Simulation summary

I4/mmm TiAl3(001) on I-42d CuGaS2(110) by r²SCAN+rVV10 -> closest atomic contact across the interface 2.34 Å, interface dipole potential -0.395 eV
orthorhombic Co₂Si(001)/trigonal SiO₂(101̄0) junction by r²SCAN+rVV10 -> closest atomic contact across the interface 1.72 Å